Computed values

TiCs3F6 (No. 71) / r2SCAN+U shifted to the HSE06 gap / absorption threshold for vertical transitions at α = 1 μm⁻¹: 5.67 eV / calculated E_onset − E_g: 2.47 eV / absorption threshold for vertical transitions at α = 10 μm⁻¹: 8.42 eV / direct-transition absorption coefficient α(589 nm): 0.00 per μm / ideal solar cell efficiency for a 0.5 μm thick absorber with direct absorption only: 0.2 %
BeLiKH4 (No. 11) / r2SCAN shifted to the HSE06 gap / absorption threshold for vertical transitions at α = 1 μm⁻¹: 6.21 eV / calculated E_onset − E_g: 0.02 eV / absorption threshold for vertical transitions at α = 10 μm⁻¹: 6.34 eV / direct-transition absorption coefficient α(589 nm): 0.00 per μm / ideal solar cell efficiency for a 0.5 μm thick absorber with direct absorption only: 0.0 %